Calculated properties

- TaNi$_{2}$Si$_{2}$ in I4/mmm: r2SCAN+rVV10 unit-cell volume (10 atoms) 126.0 Å³
- MgIrAs$_{2}$ in R3m: PET-MAD-S 1.6 (machine-learned potential) unit-cell volume (hexagonal axes) 280.3 Å³, number of formula units Z 3
- Li$_{2}$CdSiSe$_{4}$ in I-4: r2SCAN+rVV10 unit-cell volume 382.9 Å³, number of formula units Z 2, volume per atom 23.93 Å³
- Rb$_{3}$Na$_{6}$SbAs$_{2}$O$_{12}$ in I222: SevenNet-0 (machine-learned potential) unit-cell volume (Z = 2) 818.0 Å³, volume per atom 17.04 Å³
- PaGe in Fm-3m: DFT-PBEsol unit-cell volume 193.0 Å³, number of formula units Z 4, volume per atom 24.12 Å³
- Mn$_{2}$CoPb$_{3}$ in Cmmm: DFT-r2SCAN (remark: doubtful) unit-cell volume (12 atoms) 263.0 Å³
- Ca$_{3}$Sn$_{2}$PbTe$_{6}$ in C2/m: SevenNet-0 (machine-learned potential) unit-cell volume 819.3 Å³, number of formula units Z 2
- Hf$_{15}$TiO$_{32}$ in Im-3m: DFT-r2SCAN unit-cell volume 1015 Å³, number of formula units Z 2
- Pr$_{2}$NiTiO$_{6}$ in P2$_{1}$/c: DFT-r2SCAN unit-cell volume 239.6 Å³, number of formula units Z 2
- MgMnSe$_{2}$ in Pna2$_{1}$: r2SCAN+rVV10 unit-cell volume 406.2 Å³, number of formula units Z 4, volume per atom 25.39 Å³
- SrCa$_{2}$PuO$_{6}$ in R3: DFT-r2SCAN unit-cell volume (hexagonal axes, 30 atoms) 459.3 Å³
- zinc-blende HgTe: MS2 unit-cell volume (Z = 4) 274.8 Å³, volume per atom 34.35 Å³